- ZrTaO4F (P222_1): HSE06 volume of the conventional unit cell (14 atoms) 184.9 Å³
- WCo3Al2 (P4/mmm): MACE-MPA-0 (machine-learned potential) unit cell volume 72.30 Å³, number of atoms in the cell 6
- SrTcO3 (C2/m): MACE-MPA-0 (machine-learned potential) unit cell volume 315.7 Å³, number of atoms in the cell 20
- NaCuTiSeS2 (Cmcm): r2SCAN unit cell volume (24 atoms) 460.3 Å³